CdTe (space group R3m, no. 160)
functional: r2SCAN
unit-cell volume (hexagonal axes, 18 atoms): 634.9 Å³